crystal & space group & experimental value & functional & result \\
\hline
L12 In3Th & - & density = 9.25 g/cm³ (L12, 298 K, X-ray powder diffraction) & r²SCAN & energy above hull 0.0 meV/atom; cohesive energy 3.74 eV/atom; states at Fermi level 0.57 per eV per atom; unenhanced Sommerfeld coefficient 5.32 mJ/(mol K²); density 9.08 g/cm³; formation energy with spin-orbit coupling -0.457 eV/atom \\
Y5Bi4Sb (yttrium bismuth antimonide) & Immm & - & r²SCAN+rVV10 & energy above hull 1 meV/atom; cohesive energy 4.66 eV/atom; states at Fermi level 0.11 per eV per atom; unenhanced Sommerfeld coefficient 2.7 mJ/(mol K²); density 7.56 g/cm³; formation energy with spin-orbit coupling -1.179 eV/atom \\
La-Sc-Ni-Al compound LaScNi2Al4 & Amm2 & - & r²SCAN & energy above hull 71 meV/atom; cohesive energy 4.53 eV/atom; states at Fermi level 0.62 per eV per atom; unenhanced Sommerfeld coefficient 11.68 mJ/(mol K²); density 4.77 g/cm³ \\
Pu-Ag-Sn compound PuAgSn & P6_3/mmc & - & r²SCAN & energy above hull 16 meV/atom; cohesive energy 3.52 eV/atom; states at Fermi level 1.20 per eV per atom; unenhanced Sommerfeld coefficient 8.49 mJ/(mol K²); density 11.03 g/cm³; formation energy with spin-orbit coupling -0.374 eV/atom \\
RhY4Te2Se & P2/m & - & r²SCAN+rVV10 & energy above hull 36 meV/atom; cohesive energy 5.37 eV/atom; states at Fermi level 0.60 per eV per atom; unenhanced Sommerfeld coefficient 11.36 mJ/(mol K²); density 6.18 g/cm³; formation energy with spin-orbit coupling -1.502 eV/atom \\
Co5Al & P-62m & - & r²SCAN & energy above hull 104 meV/atom; cohesive energy 4.61 eV/atom; states at Fermi level 0.53 per eV per atom; unenhanced Sommerfeld coefficient 7.50 mJ/(mol K²); density 8.03 g/cm³ \\
Sr-Cu-Sn compound SrCu9Sn4 & I4/mcm & - & r²SCAN & energy above hull 0.0 meV/atom; cohesive energy 3.71 eV/atom; states at Fermi level 0.18 per eV per atom; unenhanced Sommerfeld coefficient 6.2 mJ/(mol K²); density 8.18 g/cm³; formation energy with spin-orbit coupling -0.146 eV/atom \\
Li2CdGe (lithium cadmium germanide) & Fm-3m & - & r²SCAN & energy above hull 77 meV/atom; cohesive energy 2.28 eV/atom; states at Fermi level 0.32 per eV per atom; unenhanced Sommerfeld coefficient 2.96 mJ/(mol K²); density 5.08 g/cm³ \\